Simulation summary

Within DFT-r2SCAN, silver yttrium double molybdate (YAgMo2O8) (C2/m, #12) is found to have a volume of the conventional unit cell of 605.8 Å³ and a number of formula units Z of 4.